Computed values

Sr2Au2TiSe5 (space group #12) by GGA-PBEsol => unit cell volume (Z = 2) 459.8 Å³
HfSiC2 (space group #156) by PET-OMat-S (machine-learned potential) => unit cell volume (12 atoms) 159.7 Å³